r2SCAN+rVV10 run on tetragonal Ag2BeSnTe4 (space group No. 121), H interstitial (H_i) finished: Eb of one added H atom = -0.94 eV, V(host + one H atom) − V(host) = 15.6 Å3, change in total magnetic moment of the cell on adding one H atom = 0.00 μ_B
r2SCAN run on cubic Ta3MoC4 (space group No. 221), H interstitial (H_i) finished: Eb of one added H atom = -1.65 eV, V(host + one H atom) − V(host) = 5.1 Å3, change in total magnetic moment of the cell on adding one H atom = 0.00 μ_B